DFT-r2SCAN run on ScInF6 (space group R-3) finished: magnetic moment = 0.00 μB/formula unit
DFT-r2SCAN run on SrEu (space group No. 65) finished: net magnetic moment = 0.00 μB per formula unit
DFT-r2SCAN run on Ho6WO12 (space group No. 148) (remark: 4f moments left out) finished: total spin moment = 0.00 μB/formula unit
DFT-r2SCAN run on AgSn2Te3 (space group P4/mmm) finished: net moment per formula unit = 0.00 μB